Simulation summary

linear response in r2SCAN run on rhombohedral B1 Be9 Co2 [R3m] finished: electron-phonon coupling constant λ (r2SCAN) = 0.27